TaNi<sub>4</sub>Zn<sub>5</sub> [P4/mmm] was studied in r2SCAN, where its E_above_hull equals 57 meV atom⁻¹, its cohesive energy per atom equals 3.58 eV/atom, its density of states at the Fermi energy equals 0.49 per eV per atom, its unenhanced Sommerfeld coefficient γ equals 11.6 mJ/(mol K²), its theoretical density equals 9.95 g/cm^3 and its ΔH<sub>f</sub> (incl. SOC) equals -0.191 eV/atom.

Within r2SCAN, YPdSn<sub>2</sub> [P4/nmm] is found to have an E_above_hull of 54 meV atom⁻¹, a cohesive energy per atom of 4.38 eV/atom, a density of states at the Fermi energy of 0.46 per eV per atom, an unenhanced Sommerfeld coefficient γ of 4.32 mJ/(mol K²), a theoretical density of 7.77 g/cm^3 and a ΔH<sub>f</sub> (incl. SOC) of -0.695 eV/atom.

CdZnTeSe [R3m] was studied in r²SCAN+rVV10, where its molar heat capacity at constant volume at 50 K equals 42.8 J/(mol K), its molar heat capacity at constant volume at 100 K equals 74.0 J/(mol K), its molar heat capacity at constant volume at 200 K equals 92.0 J/(mol K), its molar heat capacity at constant volume at 298 K equals 96.0 J/(mol K), its molar heat capacity at constant volume at 600 K equals 98.8 J/(mol K) and its molar heat capacity at constant volume at 1000 K equals 99.6 J/(mol K).

MnSbSe<sub>4</sub> [P2/m] was studied in r²SCAN+rVV10, where its molar heat capacity at constant volume at 50 K equals 52.8 J/(mol K), its molar heat capacity at constant volume at 100 K equals 105.0 J/(mol K), its molar heat capacity at constant volume at 200 K equals 135.6 J/(mol K), its molar heat capacity at constant volume at 298 K equals 142.8 J/(mol K), its molar heat capacity at constant volume at 600 K equals 148.2 J/(mol K) and its molar heat capacity at constant volume at 1000 K equals 148.8 J/(mol K).

CrSiTe4 [C2/m] was studied in r²SCAN+rVV10, where its E_above_hull equals 93 meV atom⁻¹, its cohesive energy per atom equals 3.28 eV/atom, its density of states at the Fermi energy equals 0.28 per eV per atom, its unenhanced Sommerfeld coefficient γ equals 4.02 mJ/(mol K²), its theoretical density equals 6.17 g/cm^3 and its ΔH<sub>f</sub> (incl. SOC) equals -0.181 eV/atom.

Within r²SCAN+rVV10, Sn2AsSe [R-3m] is found to have an E_above_hull of 56 meV atom⁻¹, a cohesive energy per atom of 3.40 eV/atom, a density of states at the Fermi energy of 0.52 per eV per atom, an unenhanced Sommerfeld coefficient γ of 4.92 mJ/(mol K²), a theoretical density of 6.54 g/cm^3 and a ΔH<sub>f</sub> (incl. SOC) of -0.223 eV/atom.

amorphous nickel-tantalum (57 at.% Ni and 43 at.% Ta) was studied in r2SCAN (remark: a learned potential made the glass), where its DOS at E<sub>F</sub> equals 0.80 per eV per atom and its bare Sommerfeld coefficient equals 2.3 ×10⁻⁴ k_B/K per atom.

Within r2SCAN, ZrPdCuSi2 [I-4m2] is found to have an E_above_hull of 0.0 meV atom⁻¹, a cohesive energy per atom of 5.30 eV/atom, a density of states at the Fermi energy of 0.26 per eV per atom, an unenhanced Sommerfeld coefficient γ of 3.10 mJ/(mol K²) and a theoretical density of 7.02 g/cm^3.